Simulation summary

monoclinic Pt2Ba2SiAs [P2_1] by DFT-r2SCAN => magnetic moment 0.00 μB/formula unit
orthorhombic CoRu3 [Pmm2] by BLYP (remark: another spin order may be lower) => magnetic moment 0.62 μB/formula unit
K2NaMnBr6 [P21/c] by r2SCAN+U => magnetic moment 4.0 μB/formula unit
kappa-Al2O3 by DFT-r2SCAN => magnetic moment 0.00 μB/formula unit
cubic HfCoLa2O6 [Fm-3m] by DFT-PBEsol (remark: not the ground state; doubtful: the run may have ended in a false, metastable or unconverged electronic or spin state) => magnetic moment 2.89 μB/formula unit
monoclinic SnGeS2 [P2_1/c] by r2SCAN+rVV10 => magnetic moment 0.00 μB/formula unit
orthorhombic CoCuSe2Br4 [Fdd2] by r2SCAN+rVV10 => magnetic moment 0.00 μB/formula unit
cubic Al2MgSe4 [Fd-3m] by r2SCAN+rVV10 => magnetic moment 0.00 μB/formula unit
Y2Ni17 [R-3m] by DFT-PBE => magnetic moment 7.0 μB/formula unit
CoC2N2S2 [P-1] by LDA+U => magnetic moment 0.00 μB/formula unit
cubic EuTe [Fm-3m] by DFT-PBE => magnetic moment 6.98 μB/formula unit
tetragonal Mn4TaHf3 [P4/mmm] by TM => magnetic moment 1.85 μB/formula unit
Mn3B4 [C2/m] by DFT-r2SCAN (remark: another spin order may be lower) => magnetic moment 7.03 μB/formula unit
rhombohedral Mg2NBr [R-3m] by r2SCAN+rVV10 => magnetic moment 0.00 μB/formula unit
Sr2RuNbO6 [I4/m] by DFT-PBE => magnetic moment 0.99 μB/formula unit
tetragonal ReSbO5 [I-4] by DFT-r2SCAN => magnetic moment 0.00 μB/formula unit